LaAg5Se4 (space group C2/m), -0.8% biaxial strain in the (100) plane by r2SCAN meta-GGA -> longest La–neighbour distance in the first coordination sphere 3.071 Å, relative change in the (100) interplanar spacing 0.856 %